Simulation summary

With r2SCAN+rVV10, we obtain for Sc2(SeO3)(SeO4)(TeO3) [P21/c, #14] a magnetic moment of 0.00 μB per formula unit.
With r2SCAN, we obtain for Sr2GaNbO6 [I4/m, #87] a magnetic moment of 0.00 μB per formula unit.
With r2SCAN, we obtain for Co2MnSb [Cmcm, #63] a magnetic moment of 7.4 μB per formula unit.
With HSEsol, we obtain for K40Cu8PtO16Se7 [I4/mmm, #139] a magnetic moment of 0.00 μB per formula unit.
With LDA, we obtain for CuAl2-type iron digermanide (remark: other calculations of this phase find no net moment) a magnetic moment of 1.10 μB per formula unit.
Calculations on Ti3Co3Ge2Si [P-62m, #189] with r2SCAN (remark: another spin order may be lower) yield a magnetic moment of 1.05 μB per formula unit.
Calculations on RuCo [R-3m, #166] with PBEsol (remark: not the ground state) yield a magnetic moment of 0.56 μB per formula unit.
Calculations on SrCa2Ru2Al2B [P4/mmm] with r2SCAN yield a magnetic moment of 0.00 μB per formula unit.
With r2SCAN+U+rVV10, we obtain for Ni3(PO4)2·8H2O [C2/m] a magnetic moment of 0.00 μB per formula unit.
Calculations on Hg2AuNbF6 [P312, #149] with vdW-DF3-opt2 yield a magnetic moment of 0.00 μB per formula unit.
Calculations on RaBa2Cl6 [I4/mmm] with r2SCAN0 yield a magnetic moment of 0.00 μB per formula unit.
Calculations on Mg2MnWO6 [P21/c] with HSE06 (remark: other calculations of this phase find no net moment) yield a magnetic moment of 5.0 μB per formula unit.
Calculations on yttrium pentaborate [P21/c, #14] with r2SCAN yield a magnetic moment of 0.00 μB per formula unit.
With r2SCAN+rVV10, we obtain for Ra5SrO(O2)5 [P4/mmm] a magnetic moment of 0.00 μB per formula unit.
With PBE, we obtain for Ti2VH6 [I4/mmm, #139] a magnetic moment of 0.00 μB per formula unit.
Calculations on Cs2Si2S5 [I-42m, #121] with PBE yield a magnetic moment of 0.00 μB per formula unit.
Calculations on ZrFe4Al8 [I4/mmm, #139] with r2SCAN yield a magnetic moment of 6.36 μB per formula unit.
Calculations on MgCo4Al8 [I4/mmm, #139] with r2SCAN yield a magnetic moment of 1.58 μB per formula unit.
With GAM, we obtain for nickel cyanamide [R-3m, #166] a magnetic moment of 0.00 μB per formula unit.
With r2SCAN, we obtain for ScNbNi2P2 [P21/m, #11] a magnetic moment of 0.00 μB per formula unit.
Calculations on hexagonal lutetium manganite [P63cm, #185] with PBE+D3 yield a magnetic moment of 1.33 μB per formula unit.
With HSE06, we obtain for Fe2Ga2S5 [P63/mmc, #194] (remark: not the ground state) a magnetic moment of 8.00 μB per formula unit.
Calculations on Nb6IrGa [Pm-3, #200] with r2SCAN yield a magnetic moment of 0.00 μB per formula unit.
With r2SCAN+rVV10, we obtain for TaCo [P-6m2, #187] (remark: another spin order may be lower) a magnetic moment of 1.36 μB per formula unit.
Calculations on Gd2Mn2Si5Ge [Amm2] with PBEsol (remark: another spin order may be lower) yield a magnetic moment of 14.01 μB per formula unit.
With r2SCAN, we obtain for UAu2Al2 [Cmme, #67] (remark: not the ground state) a magnetic moment of 3.00 μB per formula unit.
Calculations on CaMgSn2P4 [I-4] with r2SCAN yield a magnetic moment of 0.00 μB per formula unit.
Calculations on Hf3Si5 [I41/amd, #141] with r2SCAN yield a magnetic moment of 0.00 μB per formula unit.
With PBEsol, we obtain for MnAlBSnO6 [R3, #146] (remark: another spin order may be lower) a magnetic moment of 5.0 μB per formula unit.
With r2SCAN, we obtain for VCr3Se3S3 [P1] (remark: not the ground state) a magnetic moment of 11.0 μB per formula unit.
Calculations on LiMg2Ni3 [R-3m, #166] with PBE yield a magnetic moment of 0.00 μB per formula unit.
With r2SCAN, we obtain for CsSrLaNi6P6 [P4/nmm, #129] a magnetic moment of 0.00 μB per formula unit.